crystal  space group  method  result
CInSc2Y  P4/mmm, #123  r2SCAN-L  volume of the conventional unit cell 101.8 Å³; number of formula units Z 1
SrYZn2  P4/mmm, #123  r2SCAN  volume of the conventional unit cell (Z = 1) 102.5 Å³
ordered In0.4Ga0.2Al0.4As  Imm2, #44  PBEsol  volume of the conventional unit cell 496.0 Å³; number of atoms in the cell 20
BiIn2P  I-42d, #122  LDA  volume of the conventional unit cell 481.4 Å³; number of atoms in the cell 16; volume per atom 30.09 Å³
Al4ScZr  F-43m, #216  PBEsol  volume of the conventional unit cell 420.1 Å³; number of formula units Z 4; volume per atom 17.50 Å³
Li6TePo2  Immm  optB88-vdW  volume of the conventional unit cell (Z = 2) 443.0 Å³
orthorhombic aluminium tungstate  -  RPBE  volume of the conventional unit cell 1122 Å³; number of formula units Z 4
GaH5Li2  I41/amd, #141  r2SCAN  volume of the conventional unit cell (Z = 4) 332.5 Å³
CHf2MoN2  Imm2, #44  PET-OMat-S (machine-learned potential)  volume of the conventional unit cell 137.2 Å³; number of atoms in the cell 12; volume per atom 11.43 Å³
15R-zinc(II) sulfide  -  LDA  volume of the conventional unit cell (hexagonal axes, 30 atoms) 571.3 Å³
TaWN2  P3m1  PBEsol  volume of the conventional unit cell (Z = 1) 49.02 Å³; volume per atom 12.26 Å³
Al2InY2  Cmmm, #65  r2SCAN  volume of the conventional unit cell 230.8 Å³; number of formula units Z 2
ZnTiAs2S8  C2  r2SCAN+D3(BJ)  volume of the conventional unit cell (Z = 2) 535.9 Å³; volume per atom 22.33 Å³
Bi3La4SbY4  I4mm, #107  HISS  volume of the conventional unit cell 772.7 Å³; number of formula units Z 2
As2YZr  R-3m, #166  PBEsol  volume of the conventional unit cell (hexagonal axes, Z = 3) 257.6 Å³
BiHgSb  P3m1, #156  r2SCAN  volume of the conventional unit cell 95.46 Å³; number of formula units Z 1; volume per atom 31.82 Å³
FeNiPdPt  Pmmm, #47  PBEsol  volume of the conventional unit cell 52.26 Å³; number of formula units Z 1
Au2NiSn  P4/mmm  BLYP  volume of the conventional unit cell (4 atoms) 73.69 Å³
AlCrHf  Pm, #6  PBE  volume of the conventional unit cell (12 atoms) 194.5 Å³
NTiZr  Cmmm, #65  PET-OMAD-S (machine-learned potential)  volume of the conventional unit cell (12 atoms) 165.8 Å³; volume per atom 13.82 Å³
Ge5La2Ru3  Ibam, #72  r2SCAN  volume of the conventional unit cell (Z = 4) 746.8 Å³
Fe5GaTi4  P4/mmm, #123  PBEsol  volume of the conventional unit cell 121.9 Å³; number of formula units Z 1
ordered W0.5Mo0.5Se2  Pmma, #51  GFN1-xTB (tight binding)  volume of the conventional unit cell 232.0 Å³; number of atoms in the cell 12
NaBF4 (sodium fluoborate)  I-42m, #121  HSE06  volume of the conventional unit cell (Z = 2) 146.2 Å³